With Boltzmann equation in r²SCAN+rVV10, we obtain for the aluminum antimonide AlSb (F-43m, cubic) a r2SCAN BTE coherent share of κ_lat at room temperature of 1.00 %, a max/min LTC anisotropy at room temperature (DFT-r2SCAN + BTE) of 1.00, a smallest eigenvalue of the κ_L tensor at room temperature (r2SCAN-BTE) of 56.30 W/mK, a ⟨Γ/ω⟩ (phonon BTE, r2SCAN, 300 K) of 0.20 % and a mean phonon thermal conductivity κ_ph at room temperature calculated using r2SCAN with van der Waals corrections of 56.3 W/mK. Measurements on it find a thermal conductivity of 60 W/(m K) (sphalerite, 300 K).

Calculations on HgCdTe2 (R3m) with Boltzmann equation in r²SCAN+rVV10 yield a r2SCAN BTE coherent share of κ_lat at room temperature of 6.77 %, a max/min LTC anisotropy at room temperature (DFT-r2SCAN + BTE) of 1.29, a smallest eigenvalue of the κ_L tensor at room temperature (r2SCAN-BTE) of 0.91 W/mK, a ⟨Γ/ω⟩ (phonon BTE, r2SCAN, 300 K) of 5.70 % and a mean phonon thermal conductivity κ_ph at room temperature calculated using r2SCAN with van der Waals corrections of 1.09 W/mK.

Calculations on the bismuth indium sulfide Bi2In4S9 (P21/m, monoclinic) with Boltzmann equation in r²SCAN+rVV10 yield a r2SCAN BTE coherent share of κ_lat at room temperature of 31.00 %, a max/min LTC anisotropy at room temperature (DFT-r2SCAN + BTE) of 2.83, a smallest eigenvalue of the κ_L tensor at room temperature (r2SCAN-BTE) of 0.52 W/mK, a ⟨Γ/ω⟩ (phonon BTE, r2SCAN, 300 K) of 4.60 % and a mean κ_lat at room temperature obtained by solving the phonon Boltzmann equation with r2SCAN force constants of 0.84 W/mK.

Calculations on the vanadium sulfide VS3 (P21/m, monoclinic) with Boltzmann equation in r²SCAN+rVV10 yield a r2SCAN BTE coherent share of κ_lat at room temperature of 1.75 % and a ⟨Γ/ω⟩ (phonon BTE, r2SCAN, 300 K) of 2.01 %.

With Boltzmann equation in r²SCAN, we obtain for Bi6SeO12 (R-3) a r2SCAN BTE coherent share of κ_lat at room temperature of 26.19 %, a max/min LTC anisotropy at room temperature (DFT-r2SCAN + BTE) of 1.69, a smallest eigenvalue of the κ_L tensor at room temperature (r2SCAN-BTE) of 1.37 W/mK, a ⟨Γ/ω⟩ (phonon BTE, r2SCAN, 300 K) of 4.75 % and an orientationally averaged κ_lat at room temperature from r2SCAN of 1.68 W/mK.

With Boltzmann equation in r²SCAN, we obtain for Sr2Sc2O5 (Pbam) a r2SCAN BTE coherent share of κ_lat at room temperature of 25.84 %, a max/min LTC anisotropy at room temperature (DFT-r2SCAN + BTE) of 1.14, a smallest eigenvalue of the κ_L tensor at room temperature (r2SCAN-BTE) of 2.36 W/mK, a ⟨Γ/ω⟩ (phonon BTE, r2SCAN, 300 K) of 5.69 % and an orientationally averaged κ_lat at room temperature from r2SCAN of 2.57 W/mK.